Calculated properties

Crystal & Space group & Case & Method & Remark & Result \\
\hline
Si & - & Ru migration by the interstitial mechanism, diamond-cubic, charge 0, unpaired electrons: 2 & r2SCAN & By the program's test, r2SCAN's top is a crossing of two electronic states, and not a smooth saddle & activation energy for 3D migration 1.10 eV \\
Mo$_8$P$_5$ & Pm, monoclinic & - & r2SCAN & - & resistivity temperature coefficient α at 300 K 0.37 % per K; specific electrical resistance at 77 K 14 micro-ohm cm; ρ$_{wire}$ (8 nm, 300 K, best of three axes) 52 micro-ohm cm; electronic mean free path λ at T = 300 K weighted by contribution to the current 2.2 nm; transport relaxation time τ$_{tr}$ (Drude model, 300 K) 5.9 fs; electronic thermal conductivity from the Wiedemann–Franz law at 300 K 7.6 W/(m·K) \\
IrPtSrO$_6$ & P312, trigonal & temperature: 600 K & r2SCAN & - & κ$_L$ along a 5.1 W/(m·K); κ$_{lat}$ (b axis) 5.1 W/(m·K); lattice thermal conductivity along the c axis 1.7 W/(m·K) \\
AlPtLa & P$\bar{6}$2m, hexagonal & - & r2SCAN & - & wavelength of the reflectance dip 400 nm; R$_{min}$ at the reflectivity dip 40 % \\
AgTlKCl$_4$ & Cmcm, orthorhombic & - & r2SCAN+rVV10 & - & formation energy per atom -1.26 eV per atom \\
VFeLa$_2$O$_6$ & P2$_1$/c, monoclinic & - & r2SCAN+U & - & bulk modulus B 173 GPa \\
VTiLa$_2$O$_6$ & P2$_1$/c, monoclinic & - & r2SCAN+U & - & formation energy per atom -3.46 eV per atom \\
antifluorite sodium oxide & - & - & mBJ & - & calculated E$_g$ (mBJ) 5.23 eV \\
Zn$_2$SrSiAs & I4mm, tetragonal & - & r2SCAN & - & density of states within about 0.2 eV of the Fermi energy 0.369 states/eV per atom; isotropically averaged Drude plasma energy 4.426 eV; Drude plasma frequency for light polarized in the basal plane 3.244 eV; intraband plasma frequency ω$_p$ (E ∥ c) 6.141 eV; ρ$_{0λ}$ averaged over transport directions 17.36 10⁻¹⁶ Ω m²; ρ$_{0λ}$ within the basal plane 29.33 10⁻¹⁶ Ω m² \\
CaLaPt4Sn2 & P-6m2 & - & r2SCAN & - & C$_{abs}$/V of a small sphere in water (400–700 nm) 24 μm²/μm³; C$_{abs}$/V of a small sphere in water (700–1350 nm) 6.5 μm²/μm³ \\
TaTi$_3$Te$_8$ & R$\bar{3}$m, rhombohedral & - & r2SCAN+rVV10 & - & tellurium 5p occupation number per atom 4.3; band center ε_5p − E$_F$ of occupied Te states -2.94 eV \\
Zr4S5Se3 & Cm & - & LDA & - & density of states within about 0.4 eV of the Fermi energy 0.344 states/eV per atom \\